With r²SCAN, we obtain for Sr₂Ca₃Zn₂ (C2/m, no. 12) a magnetisation of 0.023 T and a spin polarisation at Fermi level of -19 %.